compound & theory & remark & average Z*(N) [e] & average Z*(O) [e] & average Z*(Si) [e] \\
\hline
a-Si$_{33.9}$O$_{62.8}$N$_{3.3}$ & r²SCAN+rVV10 & a learned potential made the glass; the cells have voids & -1.90 & -1.62 & 3.19 \\